| compound | symmetry | functional | unit-cell volume [Å³] | number of atoms in the cell |
|---|---|---|---|---|
| NbVTi2Si4 | Pmmm, no. 47 | PET-MAD-S 1.6 (machine-learned potential) | 114.7 | 8 |
| MgPb2Zn3Te6 | P3m1 | HSE06 | 419.4 | 12 |